- LiBeP (P4/nmm), hole carriers: r2SCAN + SOC Seebeck coefficient S at T = 600 K and doping concentration 1e+18 cm⁻³ 648 uV/K, Seebeck coefficient S at T = 600 K and doping concentration 1e+19 cm⁻³ 450 uV/K, Seebeck coefficient S at T = 600 K and doping concentration 1e+20 cm⁻³ 254 uV/K, Seebeck coefficient S at T = 600 K and doping concentration 1e+21 cm⁻³ 88 uV/K